Computed values

## Be2Zn2Te3Se (space group C2)
DFT-r2SCAN results
electron effective mass m*: 0.30 m_0

## Ca₃Ge₂As₄ (space group P2₁/c, #14), N-for-As substitution, site 4e at 0.03 0.69 0.22
r2SCAN with HSE06 band edges results
zero-phonon transition energy for hole capture by the q = -2 defect: 0.93 eV
reorganization energy for hole capture by the q = -2 defect: 0.36 eV
average phonon energy for hole capture in charge state -2: 27 meV
Huang–Rhys factor S (lower bound, hole capture, q = -2): 13.4
classical activation barrier to radiationless hole capture at a centre of charge -2: 0.23 eV
photoluminescence peak energy for radiative recombination of a valence-band hole with the defect in charge state -2: 0.58 eV

## Hf₄SnS₃Se₇ (space group P3m1, #156)
PBE0 results
calculated electronic band gap: 1.68 eV

## Li₂Tl₂NpSe₄ (space group C2/m, #12)
r2SCAN+rVV10 results
shortest Li–Se bond length: 2.53 Å
shortest Np–Se bond length: 2.84 Å
shortest Tl–Se bond length: 3.32 Å

## Y₂Ni₃CuGa₄ (space group P4̄m2, #115)
DFT-r2SCAN results
ε′(633 nm): -8.9
imaginary permittivity ε″ at 633 nm: 13

## Y₂PtSe (space group Cmcm, #63)
DFT-r2SCAN results
volume: 23.4 Å³ per atom

## scandium disilicide (space group Cmcm, #63)
DFT-PBEsol results
lowest ω_opt(Γ) (< 0 if imaginary): 160.1 cm^-1

## La4As2PTe (space group P2/m)
r2SCAN+rVV10 results
remark: metallic, and in good metals electrons carry most of the heat
Pugh ratio (K/G): 1.70
longitudinal sound velocity vL: 4.61 km s⁻¹
transverse sound velocity: 2.64 km s⁻¹
mean sound speed: 2.94 km s⁻¹
Debye temperature θD: 281 K
theoretical minimum κL: 0.57 W m⁻¹ K⁻¹

## ordered Mg₀.₅Zn₀.₅S (space group P4̄m2, #115)
r2SCAN+rVV10 results
static dielectric constant κ: 7.3

## Nb₂Co₂InSb (space group I4̄2d, #122)
DFT-r2SCAN results
Vzz at the Nb nucleus: 2.09 ×10²¹ V/m²
ηQ(Nb): 0.89
Nb quadrupolar coupling constant CQ (absolute value): 16.1 MHz
position of the highest-frequency peak in the niobium NQR spectrum: 2.51 MHz
Vzz at the Co nucleus: 1.25 ×10²¹ V/m²
ηQ(Co): 0.74

## Hg3Zn5S4Te4 (space group Pm), neutral S-on-Hg antisite (next to 4 S), 32-atom cell
DFT-r2SCAN results
average nearest-neighbor outward relaxation at the defect site: -0.131 Å
largest displacement of a host atom: 0.883 Å

## SrCu₆P₂ (space group P4/mmm, #123)
DFT-r2SCAN results
vib. free energy (50 K): 31 meV per atom
vib. free energy (100 K): 26 meV per atom
vib. free energy (200 K): 6 meV per atom
vib. free energy (298 K): -25 meV per atom
vib. free energy (600 K): -162 meV per atom
vib. free energy (1000 K): -403 meV per atom

## ordered Sr₃.₅Ca₀.₅PdO₆ (space group R32, #155), p-type conduction
HSE06 with spin–orbit coupling results
peak τ-scaled power factor σS²/τ at 300 K: 6.0 ×10¹⁰ W/(m K² s)
peak τ-scaled power factor σS²/τ at 600 K: 12 ×10¹⁰ W/(m K² s)
peak τ-scaled power factor σS²/τ at 900 K: 16 ×10¹⁰ W/(m K² s)

## gadolinium aluminium garnet (space group Ia3̄d, #230)
DFT-r2SCAN results
average linear thermal expansion coefficient at 300 K: 6.5 10⁻⁶/K
average linear thermal expansion coefficient between 300 and 1000 K: 8.0 10⁻⁶/K
full-QHA average linear expansion coefficient α at 300 K: 6.6 10⁻⁶/K
mean Gruneisen coefficient γ(300 K): 1.33
thermal pressure slope αV·KT at 300 K: 3.5 MPa/K
zero-point lattice expansion ΔV/V: 0.75 % of volume

## MoCo₂Ni (space group I4/mmm, #139)
DFT-PBEsol results
unit-cell edge length a: 3.592 Å
c lattice constant: 6.967 Å
D_calc: 10.07 g/cm³
average distance from each atom to its closest neighbor: 2.502 Å

## (010)-oriented TiVO₄ surface (space group P2₁/m, #11), 5.5 Å film
PBEsol+SOC results
surface ionization potential (IP): 4.85 eV

## CeZn₂Ga₂ (space group I4/mmm, #139)
DFT-r2SCAN results
unscreened Drude plasma energy: 4.54 eV
minimum unscreened ħω_p over polarizations: 3.96 eV
lowest plasmon energy ħω_pl: 13.52 eV
solar absorptance αs (opaque): 39 %
T_vis of a 10 nm film: 18 %
spectral width of the indefinite-permittivity range: 0.00 eV

## Ba6Er2Ga4O15 (space group P2/c)
DFT-r2SCAN results
remark: 4f levels left out
E_above_hull: 0.0 meV per atom
D_calc: 6.41 g/cm³

## Cu₂MgSe₂ (space group R3̄m, #166), n-type conduction
r2SCAN with spin–orbit coupling results
remark: The undoped crystal's own electrons and holes change the coefficient by 10 μV/K or more up to 10¹⁸ per cm³ at 900 K, and the second set's often at heavier doping and lower temperature too. Those values hang on the gap, and on giving electrons and holes the same relaxation time. r2SCAN usually makes a gap too narrow. HSE06 gives these bands a gap of 1.27 eV
Seebeck coefficient at 300 K and a carrier concentration of 1e+18 cm⁻³: -204 μV K⁻¹
Seebeck coefficient at 300 K and a carrier concentration of 1e+19 cm⁻³: -68 μV K⁻¹

## HoCr₂Si₂ (space group I4/mmm, #139)
DFT-r2SCAN results
bulk modulus B: 103 GPa

## amorphous Zr₂Al₂O₇, C at an interstitial site, mean over sites
DFT-HSE06 results
remark: this method missed its lab check; a learned potential made the glass; often inside a band
ε_vert(+2→+3) − E_VBM: -0.34 eV
+2 → +3 charge transition level below the conduction band bottom, atoms fixed in the relaxed structure of charge state +2: 5.63 eV

## InTeF (space group P21/m)
r2SCAN+rVV10 results
electron effective mass m*: 0.36 m_0

## Bi₆SeO₁₂ (space group R3̄, #148), at 300 K
DFT-r2SCAN results
third-order anharmonic force in classically sampled thermal configurations as a percent of the harmonic force: 16
four-phonon percentage of the total scattering rate of heat-carrying phonons: 15
coherences' conductivity κC as a percentage of total lattice thermal conductivity: 27

## Hf₄Fe₃Cu (space group P4/mmm, #123)
DFT-r2SCAN results
bulk modulus B: 143 GPa

## GeSi₅ (space group Imm2, #44), +2% uniaxial strain along [001]
DFT-HSE06 results
calculated electronic band gap: 0.99 eV

## Mn3FeIr2 (space group P1)
DFT-r2SCAN results
remark: the magnetic order is undecided
largest atomic magnetic moment: 3.63 μB
Js: 0.00 T
magnitude of the spin polarization at the Fermi level: 0.00 %

## diindium trisulfide (space group Cmc2₁, #36), n-type conduction
r2SCAN with spin–orbit coupling results
Seebeck coefficient at 600 K and a carrier concentration of 1e+18 cm⁻³: -370 μV K⁻¹
Seebeck coefficient at 600 K and a carrier concentration of 1e+19 cm⁻³: -184 μV K⁻¹
Seebeck coefficient at 600 K and a carrier concentration of 1e+20 cm⁻³: -56 μV K⁻¹

## CuRhVS₄ (space group Imma, #74)
r2SCAN with spin–orbit coupling results
μ₀M_spin: 0.12 T

## Fe₁₃Ge₃ (space group Pm3̄m, #221)
DFT-r2SCAN results
magnetization M: 2.09 μB/atom

## CuAlSi₂As₄ (space group Pc, #7)
DFT-r2SCAN results
maximum directional lattice thermal conductivity at 300 K from the Boltzmann transport equation with r2SCAN: 26.43 W m⁻¹ K⁻¹

## Ca2Ni3Sn (space group R-3m)
DFT-r2SCAN results
perceptual lightness L*: 77
CIELAB a*: 1
b* (CIELAB color): 13
chroma in the CIE L*a*b* colour space: 13

## Pd₄AuSn (space group C2/m, #12), -0.75% uniaxial strain along [001]
DFT-r2SCAN results
lowest ω_opt(Γ) (< 0 if imaginary): 93.25 cm^-1